{"compound": "HfO2", "space_group": "Pca21", "system": "F on O's site next to Sr on Hf's site", "method": "HSE06", "remark": "the host may rearrange around F_O–Sr_Hf(+2); the host may rearrange around Sr_Hf(+1)", "binding energy (isolated defects minus complex) for F_O^{+1} + Sr_Hf^{+1} ⇌ (F_O-Sr_Hf)^{+2} [eV]": 0.36}
{"compound": "As2IrSi3", "space_group": "P1", "method": "r2SCAN", "highest polar longitudinal optical phonon frequency [cm-1]": 518}
{"compound": "Ca2Pd8PtSr", "space_group": "R-3m", "method": "r2SCAN", "density of states at the Fermi level [per eV per atom]": 0.67}
{"compound": "InScZn2", "space_group": "P4/mmm", "method": "r2SCAN", "distance between the nearest scandium and zinc atoms [Å]": 2.95, "distance between the nearest zinc and indium atoms [Å]": 2.95}
{"compound": "C12H13ClN2O", "space_group": "Pmn2_1", "method": "r2SCAN+rVV10", "average volume per atom [Å³ per atom]": 10}
{"compound": "YSe2F", "space_group": "C2", "method": "r2SCAN+rVV10", "average volume per atom [Å³ per atom]": 23}
{"compound": "C3Si2Sn3", "space_group": "P3m1", "method": "PBEsol", "C33 [GPa]": 243.2, "C44 [GPa]": 40.53, "Poisson's ratio (Voigt–Reuss–Hill average)": 0.307, "Vickers hardness (empirical model) [GPa]": 7.510, "isotropic aggregate VP [km/s]": 5.627, "speed of sound (shear waves, polycrystal) [km/s]": 2.972}
{"compound": "GeO3Zn", "space_group": "Amm2", "method": "r2SCAN", "most intense Raman peak [cm-1]": 847, "percent area of the most intense Raman band": 46, "Raman scattering efficiency of the most intense mode [×10⁻⁹ per cm per sr]": 110, "summed Raman efficiency ΣS_i (all peaks) [×10⁻⁹ per cm per sr]": 250, "average electronic permittivity εel": 3.11}